Simulation summary

Crystal  Symmetry  System  Method  Remark  Result
Ag2TiF6  P42/mnm  holes  r2SCAN with spin–orbit coupling  The holes are so heavy that they may hop rather than move in bands, which the calculation assumes  Seebeck coefficient α for a doping density of 1e+18/cm³ at 900 K 890 μV K⁻¹; Seebeck coefficient α for a doping density of 1e+19/cm³ at 900 K 692 μV K⁻¹; Seebeck coefficient α for a doping density of 1e+20/cm³ at 900 K 494 μV K⁻¹; Seebeck coefficient α for a doping density of 1e+21/cm³ at 900 K 295 μV K⁻¹
ordered Hg0.2Cd0.8Se  R3m  electrons  HSE06 with spin–orbit coupling  -  Seebeck coefficient α for a doping density of 1e+18/cm³ at 900 K -335 μV K⁻¹; Seebeck coefficient α for a doping density of 1e+19/cm³ at 900 K -159 μV K⁻¹
LaY3Sc4O12  Pm  holes  r2SCAN with spin–orbit coupling  -  Seebeck coefficient α for a doping density of 1e+18/cm³ at 900 K 824 μV K⁻¹; Seebeck coefficient α for a doping density of 1e+19/cm³ at 900 K 626 μV K⁻¹; Seebeck coefficient α for a doping density of 1e+20/cm³ at 900 K 428 μV K⁻¹; Seebeck coefficient α for a doping density of 1e+21/cm³ at 900 K 236 μV K⁻¹
CaAgSeF  P4/nmm  electrons  r2SCAN with spin–orbit coupling  -  Seebeck coefficient α for a doping density of 1e+18/cm³ at 900 K -493 μV K⁻¹; Seebeck coefficient α for a doping density of 1e+19/cm³ at 900 K -298 μV K⁻¹; Seebeck coefficient α for a doping density of 1e+20/cm³ at 900 K -128 μV K⁻¹
Mg2Ir5B2As  P4/mbm  electrons  r2SCAN with spin–orbit coupling  The undoped crystal's own electrons and holes change the coefficient by 10 μV/K or more up to 10²¹ per cm³ at 300 K, up to 10²¹ at 600 K and up to 10²¹ at 900 K, and the second set's often at heavier doping and lower temperature too. Those values hang on the overlap, and on giving electrons and holes the same relaxation time. r2SCAN can close a real gap  Seebeck coefficient α for a doping density of 1e+18/cm³ at 900 K -6 μV K⁻¹; Seebeck coefficient α for a doping density of 1e+19/cm³ at 900 K -6 μV K⁻¹; Seebeck coefficient α for a doping density of 1e+20/cm³ at 900 K -5 μV K⁻¹; Seebeck coefficient α for a doping density of 1e+21/cm³ at 900 K -2 μV K⁻¹
Tl3AsO4  P63  holes  r2SCAN with spin–orbit coupling  -  Seebeck coefficient α for a doping density of 1e+18/cm³ at 900 K 756 μV K⁻¹; Seebeck coefficient α for a doping density of 1e+19/cm³ at 900 K 558 μV K⁻¹; Seebeck coefficient α for a doping density of 1e+20/cm³ at 900 K 360 μV K⁻¹; Seebeck coefficient α for a doping density of 1e+21/cm³ at 900 K 166 μV K⁻¹
skutterudite IrP3  -  electrons  r2SCAN with spin–orbit coupling  The undoped crystal's own electrons and holes change the coefficient by 10 μV/K or more up to 10¹⁹ per cm³ at 600 K and up to 10²⁰ at 900 K, and the second set's often at heavier doping and lower temperature too. Those values, of which some even have their sign reversed, hang on the gap, and on giving electrons and holes the same relaxation time. r2SCAN usually makes a gap too narrow. HSE06 gives these bands a gap of 0.78 eV  Seebeck coefficient α for a doping density of 1e+18/cm³ at 900 K 121 μV K⁻¹; Seebeck coefficient α for a doping density of 1e+19/cm³ at 900 K 20 μV K⁻¹; Seebeck coefficient α for a doping density of 1e+20/cm³ at 900 K -331 μV K⁻¹; Seebeck coefficient α for a doping density of 1e+21/cm³ at 900 K -180 μV K⁻¹
stannite-type CuZn2GaS4  -  holes  r2SCAN with spin–orbit coupling  -  Seebeck coefficient α for a doping density of 1e+18/cm³ at 900 K 788 μV K⁻¹; Seebeck coefficient α for a doping density of 1e+19/cm³ at 900 K 590 μV K⁻¹; Seebeck coefficient α for a doping density of 1e+20/cm³ at 900 K 393 μV K⁻¹; Seebeck coefficient α for a doping density of 1e+21/cm³ at 900 K 204 μV K⁻¹
Cd2Ge2As3P  C2  electrons  r2SCAN with spin–orbit coupling  The undoped crystal's own electrons and holes change the coefficient by 10 μV/K or more up to 10¹⁸ per cm³ at 900 K, and the second set's often at heavier doping and lower temperature too. Those values hang on the gap, and on giving electrons and holes the same relaxation time. r2SCAN usually makes a gap too narrow. HSE06 gives these bands a gap of 0.83 eV  Seebeck coefficient α for a doping density of 1e+18/cm³ at 900 K -220 μV K⁻¹; Seebeck coefficient α for a doping density of 1e+19/cm³ at 900 K -128 μV K⁻¹
AgAuTe  C2/m  holes  HSE06 with spin–orbit coupling  -  Seebeck coefficient α for a doping density of 1e+18/cm³ at 900 K 16 μV K⁻¹; Seebeck coefficient α for a doping density of 1e+19/cm³ at 900 K 16 μV K⁻¹; Seebeck coefficient α for a doping density of 1e+20/cm³ at 900 K 19 μV K⁻¹; Seebeck coefficient α for a doping density of 1e+21/cm³ at 900 K 35 μV K⁻¹
Tl2CdGeTe4  I-42m  holes  r2SCAN with spin–orbit coupling  The undoped crystal's own electrons and holes change the coefficient by 10 μV/K or more up to 10¹⁹ per cm³ at 600 K and up to 10¹⁹ at 900 K, and the second set's often at heavier doping and lower temperature too. Those values, of which some even have their sign reversed, hang on the gap, and on giving electrons and holes the same relaxation time. r2SCAN usually makes a gap too narrow. HSE06 gives these bands a gap of 0.59 eV  Seebeck coefficient α for a doping density of 1e+18/cm³ at 900 K -98 μV K⁻¹; Seebeck coefficient α for a doping density of 1e+19/cm³ at 900 K 83 μV K⁻¹; Seebeck coefficient α for a doping density of 1e+20/cm³ at 900 K 191 μV K⁻¹; Seebeck coefficient α for a doping density of 1e+21/cm³ at 900 K 92 μV K⁻¹
ordered Hf0.5Zr0.5O2  I41md  electrons  HSE06 with spin–orbit coupling  -  Seebeck coefficient α for a doping density of 1e+18/cm³ at 900 K -828 μV K⁻¹; Seebeck coefficient α for a doping density of 1e+19/cm³ at 900 K -630 μV K⁻¹; Seebeck coefficient α for a doping density of 1e+20/cm³ at 900 K -432 μV K⁻¹; Seebeck coefficient α for a doping density of 1e+21/cm³ at 900 K -237 μV K⁻¹